crystal & symmetry & theory & result \\
\hline
HgPd$_{2}$ & Cmmm, no. 65 & r²SCAN+rVV10 & unit cell volume (Z = 4) 195.8 Å³ \\
rock-salt BaS & Fm$\bar{3}$m, no. 225 & optB88-vdW & cell volume V 264.1 Å³; number of formula units Z 4 \\
YZrTaV & Pmm2 & PBEsol & unit-cell volume 80.53 Å³; number of formula units Z 1; volume per atom 20.13 Å³ \\
C38-type AlMnGe & - & MACE-MPA-0 (machine-learned potential) & cell volume V (6 atoms) 88.22 Å³ \\
InCuPdTa & F$\bar{4}$3m, no. 216 & MS-PBEl & unit cell volume 256.1 Å³; number of formula units Z 4 \\
Sr4As2HBr & R-3m & rSCAN & cell volume V (hexagonal axes, Z = 3) 728.1 Å³ \\
NdSn4Sb4 & P3m1 & PBEsol & cell volume (Z = 1) 267.2 Å³ \\
Zn$_{7}$Cr & Fm$\bar{3}$m, no. 225 & r2SCAN & volume of the conventional unit cell (Z = 4) 452.5 Å³ \\
BeB$_{7}$ & Cm, no. 8 & r²SCAN+rVV10 & cell volume (Z = 4) 234.2 Å³ \\
ScDy$_{6}$Pr$_{17}$O$_{36}$ & P1, no. 1 & r2SCAN & volume of the conventional unit cell (Z = 1) 1006 Å³ \\
AuMnZr$_{6}$ & Pmmm, no. 47 & r2SCAN & volume of the conventional unit cell 164.5 Å³; number of formula units Z 1 \\
Zr$_{6}$BSnSi & P$\bar{6}$, no. 174 & PET-OMat-S (machine-learned potential) & unit cell volume (Z = 1) 178.2 Å³; volume per atom 19.80 Å³ \\
IrNaS$_{2}$ & R$\bar{3}$m, no. 166 & r2SCAN & conventional cell volume (hexagonal axes, Z = 3) 213.1 Å³; volume per atom 17.76 Å³ \\
VNa$_{3}$Te$_{4}$ & R3m, no. 160 & LDA & cell volume V (hexagonal axes) 671.4 Å³; number of atoms in the cell 24 \\
Mg6GeO8 & Fm-3m & rigid-ion Morse (force field) & unit cell volume (Z = 4) 608.9 Å³ \\
Zr$_{11}$ScN$_{16}$ & P$\bar{4}$, no. 81 & r2SCAN & unit-cell volume (Z = 1) 309.7 Å³ \\